Simulation summary

## NaIn2VF6 in #166
r2SCAN+U results
average vanadium spin moment with its induced spin polarisation included: 2 μ_B

## Rb2LiCrBr6 in P-3m1
r2SCAN+U+rVV10 results
average chromium spin moment with its induced spin polarisation included: 3 μ_B

## Zn2CoWO6 in #146
r2SCAN+U results
average cobalt spin moment with its induced spin polarisation included: 3 μ_B